DFT results

Formula & Space group & Functional & Volume [Å³ per atom] \\
\hline
Cs$_{2}$SrYbSb$_{2}$ (cesium strontium ytterbium antimonide) & No. 115 & r²SCAN+rVV10 & 44.4 \\